crystal, symmetry, method, result
Ta₂AlC/diamond(100), -, r²SCAN, interface energy 3.10 J/m²
Cu₆Pd₅Mn, "Immm, No. 71", r²SCAN, net moment 0.0 μB/atom